Within r2SCAN meta-GGA, CsCl-type PdIn is found to have a unit cell volume (2 atoms) of 34.92 Å³ and a volume per atom of 17.46 Å³. Within r2SCAN meta-GGA, CaRu2S6 [P-31m, No. 162] is found to have a unit cell volume of 164.5 Å³ and a number of formula units Z of 1. Within PET-OMat-S (machine-learned potential), AgCu4In3 [P3m1, No. 156] is found to have a unit cell volume of 141.4 Å³ and a number of formula units Z of 1. Within DFT (PBEsol), RuNbO4 [Cmmm, No. 65] is found to have a unit cell volume of 132.5 Å³, a number of atoms in the cell of 12 and a volume per atom of 11.04 Å³.